Compound; Space group; Theory; Result
Rb2SrMnI6; R-3, #148; r2SCAN+U+rVV10; energy separation to the next valence band of the same spin 0.00 eV
NaBaCe2(CO3)4F; P63/mmc, #194; r2SCAN+U; "energy separation to the next valence band of the same spin 0.00 eV; ΔE to VB top of opposite spin 1.75 eV"